Simulation summary

Within r2SCAN meta-GGA, Pt3RhSn2 in Pmc21 is found to have an absorptive part ε_2 of the interband dielectric function averaged from 800 to 2500 nm of 38.
Within r2SCAN meta-GGA, SrInGa3 in Cmcm is found to have an In quadrupolar coupling constant C_Q (absolute value) of 278 MHz and a highest NQR transition frequency for In of 46.1 MHz.
Ag2Cl8PbPd in P2/m was studied in r2SCAN+rVV10, where its density of states at the Fermi level with spin-orbit coupling equals 0.09 per eV per atom.
BiHfSnO6 in P42nm was studied in r2SCAN meta-GGA, where its calculated band gap including spin-orbit coupling equals 0.00 eV.